First-principles data

## ZrSe2 (P-3m1), temperature: 300, bands: hse06, carriers: electrons, doping: 19
phonons at Γ and the response to a field (r²SCAN+rVV10) results
low-frequency dielectric constant used as input to AMSET: 40.2
effective polar optical phonon energy ħω_po: 30 meV

## Pb3GeTe3S (R3m), temperature: 300, bands: hse06, carriers: holes, doping: 19
phonons at Γ and the response to a field (r²SCAN+rVV10) results
low-frequency dielectric constant used as input to AMSET: 44.5
effective polar optical phonon energy ħω_po: 15 meV

## ZnSc2S4 (Fd-3m)
phonons at Γ and the response to a field (r²SCAN+rVV10) results
low-frequency dielectric constant used as input to AMSET: 15.2
effective polar optical phonon energy ħω_po: 44 meV

## Sn2TeSe (P21/m), temperature: 900, carriers: electrons, doping: 19
phonons at Γ and the response to a field (r²SCAN+rVV10) results
low-frequency dielectric constant used as input to AMSET: 34.1
effective polar optical phonon energy ħω_po: 19 meV